DFT results

We ran r²SCAN on Fe3Mo2B2 (Cmmm) and found that its Mo-4d N(E_F) per eV per Mo atom is 0.64, its Fe-3d N(E_F) per eV per Fe atom is 0.46 and its B-2p N(E_F) per eV per B atom is 0.065.